r²SCAN predicts that Sn-119 Mossbauer data on Sr-Zn-Sn compound SrZnSn3 in I4mm has an average isomer shift relative to CaSnO3 or SnO2 of 2.31 mm/s.
r²SCAN predicts that Sn-119 Mossbauer data on Ba-Rh-Pt-Sn compound Ba2Rh3PtSn4 in P-4m2 has an average isomer shift relative to CaSnO3 or SnO2 of 1.83 mm/s.
r²SCAN predicts that Sn-119 Mossbauer data on Ca-Mg-Sn compound CaMgSn in P-62m has an average isomer shift relative to CaSnO3 or SnO2 of 1.79 mm/s.
r²SCAN predicts that Sn-119 Mossbauer data on Zn-Ga-Sn compound ZnGaSn2 in R3m has an average isomer shift relative to CaSnO3 or SnO2 of 2.46 mm/s.
r²SCAN predicts that Sn-119 Mossbauer data on Ba-Pt-Ag-Sn compound BaPtAgSn2 in P4/nmm has an average isomer shift relative to CaSnO3 or SnO2 of 1.90 mm/s.
r²SCAN predicts that Sn-119 Mossbauer data on Pd-In-Sn compound Pd2InSn2 in Pmmn has an average isomer shift relative to CaSnO3 or SnO2 of 2.05 mm/s.
r²SCAN+rVV10 predicts that Sn-119 Mossbauer data on ordered SnSe0.5S0.5 in Pmn21 has an average isomer shift relative to CaSnO3 or SnO2 of 3.28 mm/s.
r²SCAN predicts that Sn-119 Mossbauer data on La-Cu-Sn compound La2CuSn3 in Fmmm has an average isomer shift relative to CaSnO3 or SnO2 of 1.80 mm/s.
r²SCAN gives the 119Sn Mössbauer spectrum of HfTi6Sn6 in P6/mmm an average isomer shift relative to CaSnO3 or SnO2 of 1.86 mm/s.